When monoclinic holmium orthoniobate [C2/c, No. 15] is calculated with a learned potential, quasi-harmonic to first order, on a structure that the potential relaxed and DFT didn't, the mean linear thermal expansivity at room temperature calculated with a machine-learned force field (MLFF) is 7.9 ppm/K, the linear thermal expansivity α averaged over 300–1000 K with a machine-learned force field is 9.1 ppm/K, the average Grüneisen parameter at room temperature from a machine-learning potential is 1.44 and the thermal pressure coefficient at room temperature from a machine-learning potential is 3.74 MPa/K.

When fluorite-type cobalt disilicide is calculated with PBE+rVV10L (remark: without LO-TO splitting), the highest-frequency Γ mode without LO–TO splitting is 336 cm⁻¹.

We ran r²SCAN on orthorhombic MoRuP [Pnma, No. 62] and found that its volume per atom is 13.5 Å³ per atom.

We ran r²SCAN on cubic lithium rhenate(VII) [F-43m, No. 216] and found that its maximum phonon frequency ω_max at the Gamma point (no NAC) is 1042 cm⁻¹, its Raman shift of the strongest line from 120 to 400 cm⁻¹ is 333 cm⁻¹, its scattering efficiency S of the strongest band at Raman shifts from 120 to 400 cm⁻¹ is 53.3 10⁻⁹ per cm and steradian, its total Raman scattering efficiency in the 120–400 cm⁻¹ range (excluding LO modes) is 70.8 10⁻⁹ per cm and steradian and its area of the most intense Raman band in the 120–400 cm⁻¹ range as a percentage of the full-spectrum area is 30 %.